Computed values

## Li3Ag2 (P4/mmm)
r²SCAN results
volume of the conventional unit cell: 164.2 Å³
number of atoms in the cell: 10
volume per atom: 16.42 Å³

## CdMgSeTe (R3m)
LDA results
volume of the conventional unit cell (hexagonal axes): 349.9 Å³
number of formula units Z: 3

## Pb3STe2 (P3m1)
LDA results
remark: doubtful
volume of the conventional unit cell: 454.8 Å³
number of formula units Z: 2

## Ir7Al (Immm)
PBEsol results
volume of the conventional unit cell: 223.9 Å³
number of formula units Z: 2

## Ga2AsSb (R3m)
PBEsol results
volume of the conventional unit cell (hexagonal axes): 614.5 Å³
number of atoms in the cell: 24

## ZnZrN2 (R-3m)
HSE06 results
volume of the conventional unit cell (hexagonal axes, Z = 3): 135.4 Å³

## Co2MnNiB2 (Fmm2)
MACE-MPA-0 (machine-learned potential) results
volume of the conventional unit cell (24 atoms): 212.8 Å³

## HfZrC2 (R-3m)
r²SCAN results
volume of the conventional unit cell (hexagonal axes): 153.4 Å³
number of formula units Z: 3